1. Tl$_3$Ba$_2$PaS$_6$ (C2/m): r2SCAN+rVV10 energy above hull 0.0 meV/atom, cohesive energy 4.63 eV/atom, density 6.05 g/cm³, formation energy with spin-orbit coupling -1.530 eV/atom
2. C$_{16}$H$_{14}$Cl$_2$N$_2$O$_2$ (P2$_1$/c): r2SCAN+rVV10 electrons per atom (filled shells, N 2p) 3.7, band centre from the valence band top (filled shells, N 2p) -5.73 eV, electrons per atom (filled shells, Cl 3p) 5.1, band centre from the valence band top (filled shells, Cl 3p) -3.20 eV
3. B$_5$N$_3$PAs (Imm2), at 4 GPa: GGA-PBEsol lowest optical phonon at the zone centre (negative if imaginary) 151.6 cm⁻¹, mean lattice thermal conductivity at 300 K 103.3 W/(m K), mean lattice thermal conductivity at 300 K with a single isotope of each element 109.1 W/(m K)
4. PbAu2Cl8 (I422): HSE computed band gap 2.23 eV